formula, space group, theory, density of states at the Fermi level [per eV per atom]
half-Heusler PdTiSb, -, r2SCAN, 0.74
SnInBa2S5, Cmc2_1, r2SCAN+rVV10, 0.11
Mg4BiSbN, Cmcm, r2SCAN, 0.39
La2NbN3, C2/c, r2SCAN, 0.19
Sm5Ge3C, P6_3/mcm, r2SCAN, 0.86
PrCrGe3, P63/mmc, r2SCAN, 0.24
CaCoRhAs2, I-4m2, r2SCAN, 0.36
BiIn2Sc5, I4/mcm, r2SCAN, 0.69
SrCaPd4Sn2, P-6m2, r2SCAN, 0.50
Ru4NbTi5, P4/mmm, r2SCAN, 0.49
PrCu3Ru4O12, Im-3, r2SCAN+U, 0.28
Al2Zn2Ti3, Cmmm, r2SCAN, 0.52
CuLa8Si2, C2/m, r2SCAN, 0.95
Sr2Ca2Pd15, R-3m, r2SCAN, 0.90
BiOs2O6, C2/c, r2SCAN, 0.31
Ti4AlSnN2, P-6m2, r2SCAN, 0.46
Sc4NIBr4, C2/m, r2SCAN+rVV10, 0.10
ZnCu5La2, Cmcm, r2SCAN, 0.55
Pt7Ag5, Pmm2, r2SCAN, 0.71
Bi4Sn3Ba2, P-1, r2SCAN+rVV10, 0.48
Fe2RuSi, Pmmm, r2SCAN, 0.42
CaAgZn, C2/m, r2SCAN, 0.54
Ru3NbSc2, Cmmm, r2SCAN, 0.28
SnNi2Er2, P4/mbm, r2SCAN, 0.54
Pu2PaRb3S6, C2/m, r2SCAN+rVV10, 0.65
Al3Ta5B, P6_3/mcm, r2SCAN, 0.24
In2ZnAg6, P4_2/mnm, r2SCAN, 0.26
TaTi4Hf, C2/m, r2SCAN, 1.28
Mn3Pt12Al, P4/mmm, r2SCAN, 0.73
Ti2Ir5Pt, Pbam, r2SCAN, 0.48
GaHf4SiC2, P-6m2, r2SCAN, 0.32
Pt6Fe5Mo, Immm, r2SCAN, 0.55